Calculations on CsRb2Br3 (P-3m1) with r2SCAN+rVV10 yield a ⟨V_Bader⟩(Cs) of 40.5 Å3, a ⟨V_Bader⟩(Rb) of 29.9 Å3 and a ⟨V_Bader⟩(Br) of 48.8 Å3. Calculations on orthorhombic PtSi (Pnma) with DFT (r2SCAN) yield a ⟨V_Bader⟩(Pt) of 19.7 Å3 and a ⟨V_Bader⟩(Si) of 10.5 Å3. Calculations on RbCeMgTe3 (Cmcm) with r2SCAN+rVV10 yield a ⟨V_Bader⟩(Rb) of 30.3 Å3, a ⟨V_Bader⟩(Ce) of 22.8 Å3, a ⟨V_Bader⟩(Mg) of 7.2 Å3 and a ⟨V_Bader⟩(Te) of 54.4 Å3. With DFT (r2SCAN), we obtain for SrAl4Sb2O12 (I4/m) a ⟨V_Bader⟩(Sr) of 19.2 Å3, a ⟨V_Bader⟩(Al) of 3.2 Å3, a ⟨V_Bader⟩(Sb) of 8.7 Å3 and a ⟨V_Bader⟩(O) of 13.3 Å3. Calculations on Li2SnS3 (C2/c) with DFT (r2SCAN) yield a ⟨V_Bader⟩(Li) of 3.8 Å3, a ⟨V_Bader⟩(Sn) of 14.1 Å3 and a ⟨V_Bader⟩(S) of 29.3 Å3. Calculations on LiBa2Ag3Sb4 (P-4m2) with r2SCAN+rVV10 yield a ⟨V_Bader⟩(Li) of 3.9 Å3, a ⟨V_Bader⟩(Ba) of 28.0 Å3, a ⟨V_Bader⟩(Ag) of 23.2 Å3 and a ⟨V_Bader⟩(Sb) of 34.4 Å3. With DFT (r2SCAN), we obtain for CaY2Cu2Al7 (R-3m) a ⟨V_Bader⟩(Ca) of 14.0 Å3, a ⟨V_Bader⟩(Y) of 17.0 Å3, a ⟨V_Bader⟩(Cu) of 22.7 Å3 and a ⟨V_Bader⟩(Al) of 18.5 Å3. With DFT (r2SCAN), we obtain for ordered Ba0.5Sr0.5CuAs (P-3m1) a ⟨V_Bader⟩(Ba) of 26.6 Å3, a ⟨V_Bader⟩(Sr) of 18.8 Å3, a ⟨V_Bader⟩(Cu) of 18.3 Å3 and a ⟨V_Bader⟩(As) of 30.0 Å3.